First-principles data

## Zn2Ti3Ge in P4/mmm
PBEsol results
cell volume V (Z = 1): 89.57 Å³
volume per atom: 14.93 Å³

## Ca3As2 in Pnma
r2SCAN results
cell volume V (20 atoms): 543.0 Å³
volume per atom: 27.15 Å³

## MnAlGe in I4mm
PET-OMat-S (machine-learned potential) results
cell volume V: 78.69 Å³
number of atoms in the cell: 6

## ScZnGaGe in Pmmm
MACE-MPA-0 (machine-learned potential) results
cell volume V: 68.27 Å³
number of atoms in the cell: 4
volume per atom: 17.07 Å³

## Al4Co6TiTa in Pmm2
PET-OMat-S (machine-learned potential) results
cell volume V: 149.7 Å³
number of formula units Z: 1

## GaPO4 in I-4
PET-OMAD-S+D3(BJ) (machine-learned potential) results
cell volume V (Z = 2): 172.2 Å³

## MgPb2CaTe2O12 in Cmm2
r2SCAN+rVV10 results
cell volume V (36 atoms): 451.8 Å³

## CaLiP3O9 in P-1
r2SCAN+rVV10 results
cell volume V: 324.0 Å³
number of atoms in the cell: 28